Simulation summary

Crystal  Symmetry  Case  Functional  Result
RuNiPt5Al  Pmm2  -  DFT-PBEsol  enthalpy of formation -0.23 eV atom⁻¹
anglesite (lead sulfate)  #62  (001) face, terminated by O over O and Pb  DFT (r2SCAN)  energy of filled surface states above the top of the valence band 0.16 eV; isotropic surface stress f (tensile positive) 0.8 N/m
Ga3Pt4ZrLa2  #115  -  DFT (r2SCAN)  mean atomic volume 20.3 Å3/atom
Ta5RhPt4  P4/mmm  (101) surface, 11.1 Å film  r²SCAN+rVV10+SOC  mean density of states in a window of roughly ±0.2 eV centred on EF 0.852 states/eV per atom